DFT results

According to r2SCAN, Sb4B3N3 [P321] has a unit cell volume of 225.3 Å³ and a number of formula units Z of 1.

According to PBE, SrLaNiO4 [Cmcm] has a unit cell volume (Z = 4) of 368.4 Å³.

At the r2SCAN level, DyAg5Al7 [Imm2] shows a cell volume V of 452.7 Å³, a number of atoms in the cell of 26 and a volume per atom of 17.41 Å³.

According to r2SCAN+U, MgAlVO4 [Imma] has a cell volume (28 atoms) of 277.2 Å³ and a volume per atom of 9.900 Å³.

At the r2SCAN level, Ni2ZnB [C2/m] shows a unit cell volume of 157.9 Å³, a number of formula units Z of 4 and a volume per atom of 9.870 Å³.

At the HSE06 level, Pb5Se2Te3 [R-3m] shows a unit cell volume (hexagonal axes) of 972.5 Å³ and a number of atoms in the cell of 30.

According to PBE, Na3AuO2 [R-3c] has a volume of the unit cell (hexagonal axes) of 602.2 Å³ and a number of formula units Z of 6.

At the PBEsol level, Ti2Al3C4 [P63/mmc] shows a unit cell volume (18 atoms) of 191.5 Å³.

According to GFN1-xTB (tight binding), In4P3Bi [Amm2] has a unit cell volume of 480.4 Å³, a number of atoms in the cell of 16 and a volume per atom of 30.03 Å³.

At the r2SCAN+rVV10 level, LaY7O12 [C2/c] shows a volume of the unit cell of 1218 Å³ and a number of atoms in the cell of 80.

At the LDA level, Ga2AlSb3 [C222_1] shows a unit-cell volume (Z = 4) of 671.7 Å³ and a volume per atom of 27.99 Å³.

According to PW91, Ba2PbTiO6 [Fm-3m] has a conventional cell volume (Z = 4) of 590.0 Å³.

According to r2SCAN+rVV10, Rb3H2I [P-3m1] has a conventional cell volume of 201.0 Å³ and a number of formula units Z of 1.

According to revPBE, BaDy2CuO5 [Pnma] has a unit-cell volume (Z = 4) of 517.0 Å³.

At the r2SCAN level, InGaP2 [P3m1] shows a cell volume V of 91.75 Å³ and a number of atoms in the cell of 4.

At the r2SCAN level, Ba14Au6N3 [P3m1] shows a unit-cell volume of 853.5 Å³, a number of formula units Z of 1 and a volume per atom of 37.11 Å³.

At the HSE06 level, Ba2Zn2PSbF2 [P4mm] shows a unit cell volume (8 atoms) of 179.8 Å³.

According to r2SCAN, CaGeSi [R-3m] has a unit cell volume (hexagonal axes) of 403.9 Å³ and a number of atoms in the cell of 18.

According to MACE-MPA-0 (machine-learned potential), SnPb2SeTe2 [P-3m1] has a unit-cell volume (Z = 1) of 196.6 Å³ and a volume per atom of 32.76 Å³.

At the N12 level, Sn2Bi2S5 [Cm] shows a unit-cell volume of 482.8 Å³ and a number of atoms in the cell of 18.

At the r2SCAN level, Be3Zn3TeSe5 [Cm] shows a cell volume V of 501.3 Å³ and a number of formula units Z of 2.

At the LDA level, CuAuSn [I4/mmm] shows a volume of the conventional unit cell of 208.8 Å³ and a number of atoms in the cell of 12.

According to HSE06, LuAu4Sn [P6/mmm] has a unit-cell volume of 122.1 Å³ and a number of atoms in the cell of 6.

At the GAM level, Y3Co2Zn [P4/mmm] shows a cell volume V of 126.8 Å³ and a number of atoms in the cell of 6.

According to SevenNet-l3i5 (machine-learned potential), Hf3ZrN4 [Cm] has a unit cell volume of 189.3 Å³ and a number of formula units Z of 2.

At the EAM (force field) level, CuAl3 [C2/c] shows a volume of the conventional unit cell of 248.9 Å³, a number of formula units Z of 4 and a volume per atom of 15.56 Å³.

According to r2SCAN, Fe2TiO4 [Fd-3m] has a unit cell volume (Z = 8) of 603.9 Å³.

According to MACE-MPA-0 (machine-learned potential), LiFeS2 [P-3m1] has a volume of the conventional unit cell (Z = 1) of 57.37 Å³.

According to r2SCAN, Mg3Cu2Zn [Cmmm] has a conventional cell volume of 189.8 Å³ and a number of atoms in the cell of 12.

At the r2SCAN level, SrEr2O4 [Pnma] shows a unit cell volume (28 atoms) of 397.3 Å³.

According to PBE, LaIrGe [P4/nmm] has a cell volume of 133.8 Å³ and a number of formula units Z of 2.

At the r2SCAN+rVV10 level, KHSO4 [P21/m] shows a volume of the unit cell of 186.6 Å³ and a number of formula units Z of 2.